We ran r2SCAN+rVV10 on Co2AsTe2 in P63/mmc, hexagonal and found that its states at Fermi level with spin-orbit coupling is 0.47 per eV per atom.
When Sr3Ir2Ge2 in Pbcm is calculated with r2SCAN, the states at Fermi level with spin-orbit coupling is 0.40 per eV per atom.